Compound; Functional; Remark; Vibrational entropy at 300 K [k_B per atom]; Phonon zero-point energy [meV/atom]
amorphous Cu31Si16Zn26Zr27; r²SCAN; "a learned potential made the glass; some cells are partly ordered"; 4.05; 32.3